Task: estimate the r2SCAN and r2SCAN+rVV10 result for ordered SrTe₀.₂Se₀.₈ in I4/m, #87.
Answer: highest polar longitudinal optical phonon frequency 200 cm^-1

Q: What does PBEsol+U give for Mg₃NiO₄ in Pm3̄m, #221?
A: The highest polar longitudinal optical phonon frequency is 655 cm^-1.

Task: estimate the DFT-r2SCAN result for BaPr₂PdO₅ in P4/mbm, #127.
Answer: highest polar longitudinal optical phonon frequency 680 cm^-1

Task: estimate the DFT-r2SCAN result for LaTiSbO₆ in P312, #149.
Answer: highest polar longitudinal optical phonon frequency 714 cm^-1

Task: estimate the r2SCAN and r2SCAN+rVV10 result for LiGaBr₃ in P2₁/m, #11.
Answer: highest polar longitudinal optical phonon frequency 317 cm^-1

Q: What does r2SCAN and r2SCAN+rVV10 give for RbB₅O₆(OH)₄·2H₂O in Aea2, #41?
A: The highest polar longitudinal optical phonon frequency is 3551 cm^-1.

Q: What does r2SCAN and r2SCAN+rVV10 give for Rb₃TaS₄ in Pnma, #62?
A: The highest polar longitudinal optical phonon frequency is 450 cm^-1.

Task: estimate the DFT-r2SCAN result for rock-salt lithium bromide in Fm3̄m, #225.
Answer: highest polar longitudinal optical phonon frequency 335 cm^-1
In the lab, it shows a zone-centre LO phonon of 324 cm⁻¹.

Q: What does r2SCAN+U and HSE06 give for RbFeF₃ in Cmmm, #65?
A: The highest polar longitudinal optical phonon frequency is 496 cm^-1.

Q: What does DFT-r2SCAN give for Na₂WO₂F₄ in Pbcn, #60?
A: The highest polar longitudinal optical phonon frequency is 990 cm^-1.

Q: What does r2SCAN and r2SCAN+rVV10 give for bismuth disulfide in C2/m, #12?
A: The highest polar longitudinal optical phonon frequency is 299 cm^-1.

Q: What does r2SCAN+U and HSE06 give for Zn₂Co₃O₈ in P6₃mc, #186?
A: The highest polar longitudinal optical phonon frequency is 744 cm^-1.

Q: What does DFT-r2SCAN give for Sr₄BiO(PO₄)₃ in P2₁/m, #11 (remark: has imaginary modes)?
A: The highest polar longitudinal optical phonon frequency is 1130 cm^-1.

Task: estimate the r2SCAN and HSE06 result for CuZnF₅ in P2₁/c, #14.
Answer: highest polar longitudinal optical phonon frequency 642 cm^-1

Task: estimate the DFT-r2SCAN result for Sr₂Ca₂P₂O in I4/mmm, #139.
Answer: highest polar longitudinal optical phonon frequency 456 cm^-1

Task: estimate the DFT-r2SCAN result for ordered MgSn₀.₅Si₀.₅P₂ in I4̄, #82.
Answer: highest polar longitudinal optical phonon frequency 488 cm^-1